DFT results

Formula & Symmetry & Functional & Result \\
\hline
Al11O15N & P1 & r2SCAN+rVV10 & unit-cell volume (27 atoms) 246.5 Å³ \\
ThCr2Si2-type SrCo2Si2 & I4/mmm & DFT-r2SCAN & unit-cell volume 165.4 Å³; number of formula units Z 2; volume per atom 16.54 Å³ \\